[r2SCAN+rVV10] RbInNpCl6 (space group P42nm): ΔEf = -1.96 eV per atom
[LAK] ZrHfSe2Te2 (space group P2/m) (remark: doubtful: it includes the strain energy of another functional's geometry): ΔEf = -1.17 eV per atom
[rSCAN] Hg2TlAlCl4 (space group Cm) (remark: doubtful: it includes the strain energy of another functional's geometry): ΔEf = -1.19 eV per atom
[r2SCAN+rVV10] RhI2Br (space group C2/m): ΔEf = -0.42 eV per atom
[r²SCAN] NbVRhPt (space group Pmmm): ΔEf = -0.57 eV per atom
[r2SCAN+rVV10] K3Pu3SbS8 (space group R-3m): ΔEf = -1.64 eV per atom
[SG4] ZrTa3Pt2Ge4 (space group P-1) (remark: doubtful: it includes the strain energy of another functional's geometry): ΔEf = -0.51 eV per atom
[DFT-LDA] MgSnGeO5 (space group C2/c) (remark: doubtful: it includes the strain energy of another functional's geometry): ΔEf = -2.22 eV per atom